DFT results

We ran DFT (PBEsol) on MgBeGe2As4 (I-4) and found that its lowest optical phonon at the zone centre (negative if imaginary) is 73.06 cm⁻¹, its mean linear thermal expansion coefficient at 300 K is 4.974 10⁻⁶/K, its mean Grüneisen parameter at 300 K is 0.579, its heat capacity at constant pressure at 300 K is 179.04 J/(mol K) and its entropy at 298.15 K is 240.00 J/(mol K).
When Ag3Ga (Pm-3m) is calculated with r2SCAN meta-GGA, the lowest optical phonon at the zone centre (negative if imaginary) is 84.73 cm⁻¹, the mean linear thermal expansion coefficient at 300 K is 24.45 10⁻⁶/K, the mean Grüneisen parameter at 300 K is 2.965, the heat capacity at constant pressure at 300 K is 105.04 J/(mol K) and the entropy at 298.15 K is 183.04 J/(mol K).